Computed values

Compound & Symmetry & System & Method & D(E) averaged from about 0.2 eV below to about 0.2 eV above E$_F$ [states/eV per atom] & Elastic strain energy [meV atom⁻¹] & Mean in-plane stress (negative in compression) [GPa] \\
\hline
monoclinic WAg$_2$Ni$_2$ & C2/m & (001) biaxial strain, ε$_∥$ = -3%, ε$_⊥$ = 0 & GGA-PBEsol & 0.321 & 39.21 & -16.21 \\